Calculated properties

With r2SCAN+U, we obtain for pyrochlore Lu2Ru2O7 a cell volume V (Z = 8) of 1019 Å³.

Calculations on Hf3CN (space group R3m) with MACE-MPA-0 (machine-learned potential) yield a cell volume V (hexagonal axes, Z = 3) of 214.8 Å³ and a volume per atom of 14.32 Å³.